First-principles data

formula & symmetry & functional & result \\
\hline
Pt3Se4 & C2/m & PBEsol & cell volume V 273.6 Å³; number of formula units Z 2; volume per atom 19.54 Å³ \\
Mg2Sb3As & C2 & HSE06 & cell volume V 349.7 Å³; number of atoms in the cell 12 \\
Ni3AgCu2Sn2 & Cmmm & PBE & cell volume V (32 atoms) 463.4 Å³; volume per atom 14.48 Å³ \\
In3AlO6 & R3 & PBE & cell volume V (hexagonal axes, 30 atoms) 359.1 Å³ \\
Tl2AsF5 & I4mm & PBEsol & cell volume V (16 atoms) 301.7 Å³; volume per atom 18.85 Å³ \\
Zr3SnSi & Cmmm & PBEsol & cell volume V (20 atoms) 403.5 Å³ \\
Sn3AgSe4 & Cmmm & r2SCAN+rVV10 & cell volume V 395.4 Å³; number of formula units Z 2 \\
Fe2Cu2TeS3 & C2 & PBEsol & cell volume V 292.0 Å³; number of formula units Z 2 \\
Au2In & Cmc21 & PET-OMAD-S (machine-learned potential) & cell volume V 228.7 Å³; number of atoms in the cell 12; volume per atom 19.06 Å³ \\
Ag2NiMnO4 & P2/m & r2SCAN+U & cell volume V (8 atoms) 94.24 Å³ \\
Sc2GeN & P63/mmc & r²SCAN & cell volume V (8 atoms) 122.7 Å³ \\
Pt5Ni & I4/mmm & r²SCAN & cell volume V 1058 Å³; number of formula units Z 12; volume per atom 14.70 Å³ \\
CrNb5 & Cmmm & r²SCAN & cell volume V (Z = 2) 203.6 Å³ \\
ZnBa2N2 & I4/mmm & r²SCAN & cell volume V 224.9 Å³; number of formula units Z 2 \\
SnZrF6 & P2/c & PBE0 & cell volume V (Z = 2) 241.0 Å³ \\
MoP & P63/mmc & PBE & cell volume V 116.4 Å³; number of formula units Z 4 \\
Rh5Ho2B4 & Fmmm & r2SCAN+rVV10 & cell volume V (44 atoms) 584.3 Å³ \\
AlGa4PN3Sb & Cm & r²SCAN & cell volume V 308.4 Å³; number of atoms in the cell 20 \\
AgAu & Pm-3m & PBE & cell volume V 36.25 Å³; number of formula units Z 1 \\
SnNiCu2 & Amm2 & PBEsol & cell volume V 212.7 Å³; number of atoms in the cell 16 \\
Pb7S3Se3Te & R3m & r²SCAN & cell volume V (hexagonal axes) 1215 Å³; number of atoms in the cell 42 \\
SnPb2SSe2 & P-3m1 & PET-MAD-S 1.6 (machine-learned potential) & cell volume V (Z = 1) 167.7 Å³; volume per atom 27.95 Å³ \\
ZrTa3Sn2 & Fmm2 & r²SCAN & cell volume V 488.3 Å³; number of atoms in the cell 24 \\
Cs2FBr & P4/mmm & PET-MAD-S 1.6 (machine-learned potential) & cell volume V 127.8 Å³; number of formula units Z 1 \\
PbGeSi4 & Imm2 & r²SCAN & cell volume V 279.7 Å³; number of atoms in the cell 12 \\
Sr4Pd4Sb3As & Imm2 & r2SCAN+rVV10 & cell volume V 626.2 Å³; number of formula units Z 2 \\
Al8P3As5 & P2 & GFN1-xTB (tight binding) & cell volume V 343.8 Å³; number of atoms in the cell 16 \\
La4InTe3 & I4/mmm & r2SCAN+rVV10 & cell volume V (Z = 2) 546.9 Å³ \\
Pt2NiTe3 & C2/m & r²SCAN & cell volume V (Z = 4) 568.6 Å³ \\
Mo3TaCN & Imm2 & PBEsol & cell volume V 147.0 Å³; number of formula units Z 2 \\
Mg2CaSe3 & Immm & MACE-MPA-0 (machine-learned potential) & cell volume V 273.9 Å³; number of formula units Z 2 \\
BiTeCl & P63mc & PBE+D3 & cell volume V (6 atoms) 194.7 Å³ \\